With r2SCAN, we obtain for monoclinic barium tin molybdenum oxide Ba$_{3}$SnMo$_{4}$O$_{16}$ (C2, #5) a hole self-trapping energy of 1.22 eV and a self-trapped hole level depth of 2.55 eV.